Simulation summary

Task: estimate the r²SCAN+rVV10 result for Rb2ZnSnSe4 (space group I-42m).
Answer: minimum zinc–selenium bond distance d_min 2.52 Å, minimum tin–selenium bond distance d_min 2.55 Å and shortest Rb–Rb distance 3.37 Å

Task: estimate the r²SCAN+rVV10 result for CrSn3Se6 (space group R3).
Answer: minimum chromium–selenium bond distance d_min 2.54 Å and minimum tin–selenium bond distance d_min 2.71 Å

Task: estimate the r²SCAN+U result for CaLaMnMoO6 (space group Pc).
Answer: minimum molybdenum–oxygen bond distance d_min 1.91 Å, minimum manganese–oxygen bond distance d_min 2.11 Å, minimum calcium–oxygen bond distance d_min 2.33 Å and minimum lanthanum–oxygen bond distance d_min 2.36 Å

Task: estimate the DFT (r2SCAN) result for CeCoGeH (space group P4/nmm).
Answer: minimum cobalt–germanium bond distance d_min 2.38 Å and minimum cerium–hydrogen bond distance d_min 2.41 Å

Task: estimate the DFT (r2SCAN) result for Rh2O3(II)-type gallium oxide.
Answer: minimum gallium–oxygen bond distance d_min 1.93 Å

Task: estimate the r²SCAN+rVV10 result for CsRbNaAs (space group P63mc).
Answer: minimum sodium–arsenic bond distance d_min 3.12 Å, minimum rubidium–sodium bond distance d_min 3.61 Å and minimum cesium–arsenic bond distance d_min 3.69 Å

Task: estimate the DFT (r2SCAN) result for CaCuO2 (space group Cmmm).
Answer: minimum copper–oxygen bond distance d_min 1.86 Å and minimum calcium–oxygen bond distance d_min 2.32 Å

Task: estimate the DFT (r2SCAN) result for ScMn6Sn2Ge4 (space group P6/mmm).
Answer: minimum manganese–germanium bond distance d_min 2.51 Å, minimum manganese–tin bond distance d_min 2.72 Å and minimum scandium–germanium bond distance d_min 2.75 Å

Q: What does DFT (r2SCAN) give for La11Ni4In9 (space group Cmmm)?
A: The minimum lanthanum–nickel bond distance d_min is 2.85 Å, the minimum nickel–indium bond distance d_min is 2.97 Å and the minimum lanthanum–indium bond distance d_min is 3.31 Å.

Task: estimate the DFT (r2SCAN) result for Hf3CoAl3Si2 (space group P-62m).
Answer: minimum cobalt–aluminum bond distance d_min 2.48 Å, minimum aluminum–silicon bond distance d_min 2.57 Å and minimum hafnium–cobalt bond distance d_min 2.61 Å

Task: estimate the r²SCAN+rVV10 result for K2Bi2PaS6 (space group C2/m).
Answer: minimum protactinium–sulfur bond distance d_min 2.73 Å, minimum bismuth–sulfur bond distance d_min 2.81 Å and minimum potassium–sulfur bond distance d_min 3.19 Å

Task: estimate the r²SCAN+rVV10 result for BaAgS5 (space group C2/c).
Answer: shortest S–S distance 2.02 Å, minimum silver–sulfur bond distance d_min 2.38 Å and minimum barium–sulfur bond distance d_min 3.21 Å